Formula; Space group; Case; Functional; Remark; Result
GaInO4Zn; P2/m; nitrogen–vacancy defect pair (N_O–v_Ga), alloy with ordered site occupancy; HSE; the host may rearrange around N_O–v_Ga(+2); "metastable E(3+/2+) - E_VBM 0.36 eV; metastable E_CBM - E(3+/2+) 2.62 eV"
monoclinic HfO2; P21/c; nitrogen–vacancy defect pair (N_O–v_O); HSE; -; "metastable E(3+/2+) - E_VBM 1.47 eV; metastable E_CBM - E(3+/2+) 4.21 eV; metastable E(2+/1+) - E_VBM 1.09 eV; metastable E_CBM - E(2+/1+) 4.60 eV"